Task: estimate the DD-RSH-CAM result for a S_Sn center in 4H-SnS2 (P6_3mc, hexagonal) (remark: further charges may be stable).
Answer: transition level above valence band (+1/0) 0.45 eV and transition level below conduction band (+1/0) 2.08 eV

Q: What does HSE06 hybrid DFT give for a Cl_O center in Nb2Li8O9 (P-1, triclinic) (crystallographic site 2i, (x, y, z) = (0.42, 0.36, 0.06)) (remark: further charges may be stable)?
A: The transition level above valence band (+1/0) is 4.21 eV and the transition level below conduction band (+1/0) is 0.73 eV.

Task: estimate the r2SCAN with HSE06 band edges result for a Be_Sn center in chalcopyrite SnBeAs2 (I-42d, tetragonal) (remark: further charges may be stable).
Answer: transition level above valence band (0/-1) 0.03 eV, transition level below conduction band (0/-1) 1.31 eV, transition level above valence band (-1/-2) 0.12 eV and transition level below conduction band (-1/-2) 1.21 eV

Task: estimate the HSE06 hybrid DFT result for a Cl_O center in TiSrO3 (R-3c, rhombohedral) (remark: By its imaginary polar vibration the perfect crystal would distort at 0 K, and these numbers are for the undistorted form).
Answer: transition level above valence band (+1/0) 3.40 eV and transition level below conduction band (+1/0) 0.00 eV